DFT results

We ran HSE06 on a neutral Ga vacancy in Ba8ZnGa2 (P-1) (33-atom cell, from the pure elements) (remark: doubtful: it includes the strain energy of another functional's geometry) and found that its formation energy is 1.4 eV. When a neutral vacancy on the Te sublattice (V_Te) in ordered Hg0.5Cd0.5Te (P-4m2) (under tellurium-rich conditions) is calculated with r2SCAN+rVV10, the formation energy is 1.8 eV. When a neutral vacancy on the Pd sublattice (V_Pd) in Pd13Te3 (Fd-3m) (8a site (0.12, 0.12, 0.12), Pd-rich conditions) is calculated with r2SCAN, the formation energy is 0.3 eV. We ran r2SCAN+SOC on a neutral Au-on-Ag antisite defect (Au_Ag) in Zn4Ag4Au5 (P-1) (26-atom host supercell, chemical potentials taken from the elemental phases) (remark: doubtful: it includes the strain energy of another functional's geometry) and found that its formation energy is -0.2 eV. When a neutral Cu-on-Hf antisite in HfCuAl5 (P4/mmm) (28-atom cell, from the pure elements) is calculated with r2SCAN, the formation energy is 1.5 eV. We ran r2SCAN on a neutral S-on-Pd antisite defect (S_Pd) in Pd2US4 (C2/c) (28-atom host supercell, chemical potentials taken from the elemental phases) and found that its formation energy is 1.9 eV. We ran WC on a neutral vacancy on the Se sublattice (V_Se) (site 3 of 3) in Sn3WS4Se4 (Cm) (24-atom host supercell, chemical potentials taken from the elemental phases) (remark: doubtful: it includes the strain energy of another functional's geometry) and found that its formation energy is 1.3 eV. We ran r2SCAN on a neutral Y-on-Ru antisite in YRu2Ga2C (P4/mmm) (24-atom cell, from the pure elements) and found that its formation energy is 2.1 eV.